First-principles data

r2SCAN predicts that orthorhombic In2Ga3As2Sb3 (100) in Imm2, #44 (6.5 Å thick layer) has a mean nearest-neighbour distance of 2.609 Å, a film thickness (nucleus to nucleus) of 5.084 Å and a shortest interatomic distance of 2.446 Å.
r2SCAN gives HfZr2Sb2 in P4/mbm an interband imaginary permittivity ε″ at 3 eV of 13 and an interband imaginary permittivity ε″ at 5 eV of 12.
r2SCAN predicts that La8CoRh3 in R-3m has a ρ × λ (worst axis) of 27.5 ×10⁻¹⁶ Ω m².
PBEsol gives tetragonal W2FePt9 in P4/mmm, #123 a formation energy of -0.16 eV per atom.
r2SCAN+rVV10 predicts that monoclinic W2Te3Se in Pm, #6 has a K0 of 41 GPa.
r2SCAN gives orthorhombic RhPdSi2 in Pmc21, #26 a 4d-projected electron count per Rh site in the occupied bands of 8.4, an occupied Rh 4d band center relative to the Fermi level of -3.51 eV, a 4d-projected electron count per Pd site in the occupied bands of 9.2, an occupied Pd 4d band center relative to the Fermi level of -4.37 eV, a 3p-projected electron count per Si site in the occupied bands of 2.7 and an occupied Si 3p band center relative to the Fermi level of -4.33 eV.
r2SCAN predicts that La2Mn2C2N in C2/m has an average QTAIM atomic volume of La of 19.8 Å³, an average QTAIM atomic volume of Mn of 10.2 Å³, an average QTAIM atomic volume of C of 14.8 Å³ and an average QTAIM atomic volume of N of 11.8 Å³.
r2SCAN+rVV10 predicts that rhombohedral Na4ErY3Se8 in R-3m, #166 has a volume of 25.0 Å^3/atom.